Calculated properties

Zr4Ta2C5 (C2/m, #12)
functional: DFT (r2SCAN)
net magnetic moment per formula unit: 0.00 μB

BaVO2S (Pmm2, #25)
functional: DFT-PBE
remark: another spin order may be lower
net magnetic moment: 0.96 μB/formula unit

SrBi3Te4 (Pm-3m, #221)
functional: r2SCAN+rVV10
total magnetic moment: 0.00 μB per formula unit

IrCo3 (Imm2, #44)
functional: DFT (LDA)
net moment: 4.03 μB per formula unit

EuAt2 (P-3m1, #164)
functional: r2SCAN+rVV10
total spin moment per formula unit: 0.00 μB

La2Co3 (Cmce, #64)
functional: DFT (LDA)
remark: other calculations of this phase find no net moment
total magnetic moment per formula unit: 1.95 μB

In2MnZr2S6 (C2/m, #12)
functional: DFT-PBEsol
remark: not the ground state
total magnetic moment: 4.94 μB per formula unit

Ti3Ta2NbFe3Ru3 (Cmm2, #35)
functional: DFT-PBEsol
remark: another spin order may be lower
net moment per formula unit: 2.20 μB